First-principles data

- monoclinic FeMnLi₄O₆ in C2: r2SCAN slowest magnon speed 3.7 km/s
- MgGe2 in R-3m: r2SCAN plasma frequency 4.38 eV, root-mean-square Fermi velocity 7.80 ×10⁵ m/s, electrical resistivity times electron MFP 21.2 ×10⁻¹⁶ Ω m², lowest plasma frequency ωp 3.75 eV, ħω_p (max) 5.44 eV, product of resistivity and electron mean free path along the most favourable axis 14.6 ×10⁻¹⁶ Ω m²
- monoclinic In₄Bi₂S₉ in P2₁/m, interstitial H atom: the study of a defect in DD-RSH-CAM (on r2SCAN+rVV10's structures) defect acceptor ionization energy EA − EV from DD-RSH-CAM 2.23 eV, DD-RSH-CAM energy separation between the deepest defect level and the nearer of the VBM and CBM 0.40 eV, depth of the hydrogen interstitial donor level below the conduction band edge, from DD-RSH-CAM 0.40 eV
- Zr4PdGa in P4/mcc: r2SCAN Zr-site Vzz 5.44 ×10²¹ V/m², asymmetry parameter η of the Zr EFG tensor 0.62, abs(CQ) for Zr 23.2 MHz, highest zero-field quadrupole resonance frequency of the Zr nuclei 6.52 MHz, Pd-site Vzz -5.76 ×10²¹ V/m², asymmetry parameter η of the Pd EFG tensor 0.00
- a-GeSiTeSe (atomic ratio Ge:Si:Te:Se = 20:30:19:31): r2SCAN+rVV10 (remark: a learned potential made the glass; this method failed its lab check; its conductivities tend to be low) thermal conductivity at 100 K from Allen-Feldman theory 0.140 W/mK, thermal conductivity at 150 K from Allen-Feldman theory 0.150 W/mK, thermal conductivity at 200 K from Allen-Feldman theory 0.155 W/mK, thermal conductivity at 250 K from Allen-Feldman theory 0.158 W/mK, thermal conductivity at 400 K from Allen-Feldman theory 0.161 W/mK, thermal conductivity at 500 K from Allen-Feldman theory 0.162 W/mK
- Ag2Au in Cmcm: r2SCAN resistivity × MFP, worst axis 10.3 ×10⁻¹⁶ Ω m²
- tetragonal zinc antimonite in P4₂/mbc, O vacancy, Wyckoff position 8h (0.14, 0.4, 0): HSE06 (remark: further charges may be stable) transition level ε(+2/0) measured from the VBM 2.23 eV, transition level ε(+2/0) measured down from the CBM 1.39 eV
- trigonal Ir₂NiSr₃O₉ in P3̄m1: r2SCAN+U bulk elastic modulus 168 GPa
- tetragonal WNb in P4/nmm: vdW-DF3-opt2 density of states within about 0.4 eV of the Fermi energy 0.659 states/eV per atom
- Ba2CoF6 in I4/mmm, (102) surface, ending in half a plane of F over Ba: r2SCAN+U occupied surface-state energy referenced to the valence band top 0.23 eV, depth of empty surface states below the conduction band minimum 0.32 eV, mean in-plane tensile surface stress 0.7 N/m
- tetragonal In₃Au₄Ba₂Ge in P4̄m2: r2SCAN C_abs/V of a small sphere in water (400–700 nm) 26 μm²/μm³, C_abs/V of a small sphere in water (700–1350 nm) 4.6 μm²/μm³
- rhombohedral VKRb₃Cl₆ in R3̄c: r2SCAN+U+rVV10 Cl-site Vzz 5.54 ×10²¹ V/m², asymmetry parameter η of the Cl EFG tensor 0.16, abs(CQ) for Cl 11.0 MHz, highest zero-field quadrupole resonance frequency of the Cl nuclei 5.50 MHz
- trigonal Ga₄P₂AsSb in P3m1: PET-OMat-S (machine-learned potential) C44 30.69 GPa, Poisson's ratio (Voigt–Reuss–Hill average) 0.256, empirically estimated Vickers hardness 5.231 GPa, polycrystalline longitudinal sound velocity 4.747 km/s, polycrystalline transverse sound velocity 2.717 km/s, ΘD (elastic) 312.5 K
- cubic AlIn₇P₈ in F4̄3m, Al vacancy: HSE06 (remark: further charges may be stable) transition level ε(+1/-3) measured from the VBM 1.16 eV, transition level ε(+1/-3) measured down from the CBM 0.54 eV
- orthorhombic CoFeTa in Imma: r2SCAN net spin moment 1.05 μB/atom
- tetragonal Pd₈Co in I4/mmm: PBEsol resistivity at 300 K with current parallel to a 5.7 uOhm cm, electrical resistivity along the c axis at 300 K 5.0 uOhm cm
- layered antiperovskite Na₄OI₂ (001) with an orthorhombic YF₃ (010) overlayer: r2SCAN+rVV10 with HSE06 band edges VBO (YF₃ − Na₄OI₂) -5.29 eV, CBO (YF₃ − Na₄OI₂) 1.30 eV
- WSb2O6 in P21, at 300 K: r2SCAN median free path ℓ of the phonons that carry heat 13 nm, median vg of heat-carrying phonons 2.0 km/s, thermal-conductivity-weighted median phonon lifetime 7.0 ps
- tetragonal PdRh₄Sc₅ in P4/mmm: MACE-MPA-0 (machine-learned potential) bulk elastic modulus 127 GPa
- tetragonal Bi₂AlIn in I4̄2d: r2SCAN calculated density 6.60 g/cm^3, formation energy with respect to competing phases 2 meV per atom, cohesive energy (E_coh) 2.68 eV atom⁻¹, Fermi-level density of states 0.00 per eV per atom
- tetragonal Be₂Cu₃O₅ in P4₂/mmc: r2SCAN+U rigidity modulus 42 GPa, Young's modulus 117 GPa
- orthorhombic Ni₂PtFe in F222: PBEsol net spin moment 1.09 μB/atom
- orthorhombic InAuMg₂ in Cmmm: r2SCAN+rVV10 density of states within about 0.2 eV of the Fermi energy 0.266 states/eV per atom, mean Fermi speed 11.19 10⁵ m/s
- cubic Fe₂ZrGe in Fm3̄m: PBEsol min. optical phonon freq. at Γ (imag. as negative) 207.0 cm-1